{"compound": "TaBeB", "space_group": "P63/mmc", "system": "(11-24) surface", "method": "r²SCAN", "electron work function [eV]": 4.53}
{"compound": "Fe3Sn2Ge3", "space_group": "P-1, triclinic", "method": "r²SCAN", "G [GPa]": 25, "Young's modulus [GPa]": 69}
{"compound": "Sr2AgZn5", "space_group": "Cmcm, orthorhombic", "method": "r²SCAN", "V_zz(Ag) [×10²¹ V/m²]": 12.3, "η_Q(Ag)": 0.76}
{"compound": "Ta2Ni", "space_group": "Fmmm, orthorhombic", "method": "GGA-PBEsol", "electronic density of states near the Fermi level (within about 0.2 eV) [states/eV per atom]": 0.848, "average Fermi velocity [10⁵ m/s]": 4.147}
{"compound": "Ti6ZnAs2", "space_group": "P-62m, hexagonal", "method": "r²SCAN", "interband ε_2 at 0.5 eV": 33, "interband ε_2 at 0.75 eV": 32, "interband ε_2 at 1 eV": 35, "interband ε_2 at 1.25 eV": 33, "interband ε_2 at 1.5 eV": 29, "interband ε_2 at 2 eV": 20}
{"compound": "Ag2Hg2Te3O12", "space_group": "P21/c, monoclinic", "method": "r²SCAN", "density-of-states mass of conduction electrons [m_0]": 0.37, "N_C (300 K) [cm⁻³]": 5.7e+18, "energy offset of the second conduction band from the first [eV]": 0.81, "m_h [m_0]": 6.3, "density-of-states mass m_d* for holes [m_0]": 7.6, "N_V (300 K) [cm⁻³]": 5.2e+20}
{"compound": "CsK2Au3As2", "space_group": "R-3m, rhombohedral", "method": "r2SCAN+rVV10", "effective hole mass parallel to the ab plane [m_0]": 0.39, "hole effective mass along the c axis [m_0]": 1.5}
{"compound": "CaGe4O9", "space_group": "C2, monoclinic", "method": "r2SCAN+D3(BJ)-ATM", "remark": "doubtful: it includes the strain energy of another functional's geometry", "ΔH_f [eV/atom]": -2.09}
{"compound": "RaGeO3", "space_group": "R-3m, rhombohedral", "method": "r²SCAN", "largest eigenvalue of κ_lat (r2SCAN, phonon BTE, T = 300 K) [W/(m·K)]": 4.76}
{"compound": "LaAu2AgAl2", "space_group": "P-3m1, trigonal", "system": "lattice parameters set to SrAu2AgAl2 values", "method": "HISS", "electronic density of states near the Fermi level (within about 0.2 eV) [states/eV per atom]": 0.393}
{"compound": "a-Sc40O60 (at.%)", "system": "Al_i", "method": "HSE", "remark": "this method failed its lab check; a learned potential made the glass", "standard deviation of the (+3/+2) charge transition level above the VBM across sites [eV]": 0.36, "standard deviation of the (+2/+1) charge transition level above the VBM across sites [eV]": 0.40, "standard deviation of the (+3/+1) charge transition level above the VBM across sites [eV]": 0.09}
{"compound": "Ti3Al0.5Ge0.5C2", "space_group": "P63/mmc", "system": "random alloy", "method": "r²SCAN", "heat of mixing [meV per atom]": -5.9, "interaction parameter of mixing Ω_mix [eV per shared site]": -0.142, "ρ [g/cm^3]": 4.84, "deviation from Vegard's law, (V − V_Vegard)/V_Vegard [%]": -0.2}
{"compound": "Na3GdI6", "space_group": "P21/c, monoclinic", "method": "r2SCAN+rVV10", "ρ [g/cm^3]": 4.49, "energy above the lowest-energy combination of other phases [meV per atom]": 24, "atomisation energy per atom [eV/atom]": 3.14}
{"compound": "Mg6Se5S", "space_group": "C2/m, monoclinic", "system": "V_Se, Wyckoff site 4g, x = 0, y = 0.33, z = 0, growth conditions minimizing the defect's E_form", "method": "r2SCAN with HSE06 band edges", "remark": "further charges may be stable", "defect formation energy E^f for a mid-gap Fermi level [eV]": -0.05}
{"compound": "Cs3CeF6", "space_group": "Fm-3m, cubic", "method": "r2SCAN+U", "density-of-states mass of conduction electrons [m_0]": 0.42, "N_C (300 K) [cm⁻³]": 6.9e+18, "E(next same-spin CB) − E(lowest CB) [eV]": 0.72, "separation between the spin-up and spin-down conduction band minima [eV]": 0.02, "density-of-states mass m_d* for holes [m_0]": 28, "N_V (300 K) [cm⁻³]": 3.6e+21}
{"compound": "Nb4VMo", "space_group": "P-3m1, trigonal", "method": "r²SCAN", "ΔH_f [eV/atom]": 0.00}
{"compound": "Cr3C2 (trichromium dicarbide)", "space_group": "Pnma, orthorhombic", "system": "(101) surface plane, C-terminated, with Cr, Cr and CrC beneath", "method": "r²SCAN", "electron work function [eV]": 4.23}
{"compound": "EuFCl", "space_group": "P4/nmm", "method": "GGA-PBEsol", "magnetic moment per atom [μB per atom]": 2.33}
{"compound": "marcasite-type iron diselenide", "space_group": "Pnnm, orthorhombic", "method": "r²SCAN", "high-frequency dielectric constant": 18.1, "ionic contribution to the dielectric constant": 5.02, "refractive index (RI)": 4.25, "optical birefringence": 0.557, "reflectance R (hν < E_g)": 0.384, "electronic polarisability [Å³ per formula unit]": 10.0}
{"compound": "AlPO4 (aluminum orthophosphate)", "space_group": "P21, monoclinic", "expt.": "AlPO4 (phase not stated): optical gap 8.1 eV", "method": "r²SCAN", "theoretical VBM–CBM gap [eV]": 6.28}
{"compound": "Fe7Co5PtNi", "space_group": "P4mm", "method": "EAM (force field)", "average volume per atom [Å^3/atom]": 11.5}
{"compound": "Pt2RhSn", "space_group": "P4/mmm, tetragonal", "method": "r²SCAN", "interband ε_2 at 3 eV": 19, "interband ε_2 at 5 eV": 8.0}
{"compound": "Pr3Si6N11", "space_group": "P4bm", "method": "r²SCAN", "remark": "signs depend on the cell's orientation", "optical-phonon contribution to the Pockels tensor element r13 [pm/V]": -1.38, "optical-phonon contribution to the Pockels tensor element r33 [pm/V]": -1.62, "optical-phonon contribution to the Pockels tensor element r51 [pm/V]": -0.06}
{"compound": "Y5Cu2Sb", "space_group": "I4/mcm, tetragonal", "method": "r²SCAN", "position of the reflectivity dip [nm]": 410, "R_min at the reflectivity dip [%]": 31}
{"compound": "RbTlSe", "space_group": "P21/m", "method": "r2SCAN+rVV10", "electron effective mass [m_0]": 0.37}
{"compound": "α-quartz GeO2", "space_group": "P3121", "system": "Y on Ge's site next to interstitial H", "method": "PBE0", "remark": "the host may rearrange around Y_Ge–H_i(-2); at or just beyond a band edge in HSE06", "charge-state transition level (-2/0) referenced to the VBM [eV]": 5.85, "charge-state transition level (-2/0) under the CBM [eV]": 0.36}
{"compound": "CuGa3As2Te2", "space_group": "P-4m2, tetragonal", "system": "Cu_Ga, 1d position, fractional coordinates 0, 0, 0.5, optimal growth conditions for forming this defect", "method": "r2SCAN+rVV10 with HSE06 band edges", "remark": "further charges may be stable", "defect formation energy E^f for a mid-gap Fermi level [eV]": 0.09}
{"compound": "Be2SnSiAs4", "space_group": "I-4", "system": "+0.8% biaxial strain in the (110) plane", "method": "evGW0@r2SCAN", "theoretical lowest direct bandgap [eV]": 1.630}
{"compound": "Sc2Hf4In3N3", "space_group": "C2/c, monoclinic", "method": "r²SCAN", "5p-projected electron count per In site in the occupied bands": 2.3, "centroid of the occupied In 5p PDOS (E_F = 0) [eV]": -2.89, "2p-projected electron count per N site in the occupied bands": 4.1, "centroid of the occupied N 2p PDOS (E_F = 0) [eV]": -5.46}
{"compound": "Fr2LaF6", "space_group": "P-62m, hexagonal", "method": "HSE", "theoretical VBM–CBM gap [eV]": 0.00}
{"compound": "Hf4AuGeN2", "space_group": "P-6m2, hexagonal", "system": "(11-20) surface plane, film 6.4 angstroms in thickness", "method": "HSE", "remark": "doubtful: it includes the strain energy of another functional's geometry", "surface energy [J m⁻²]": 1.81}
{"compound": "FePd6Au", "space_group": "P4/mmm, tetragonal", "method": "r2SCAN + spin-orbit coupling", "orbital contribution to the Au magnetic moment with spins oriented along the c axis [μB]": 0.016, "Au orbital moment for magnetization along the a axis [μB]": 0.009}